Sc2InSn3 (space group I4_1/amd) was studied in DFT (r2SCAN), where its bulk modulus equals 70 GPa.
NiZnGa2 (space group P4_2/mnm) was studied in DFT (r2SCAN), where its bulk modulus equals 100 GPa.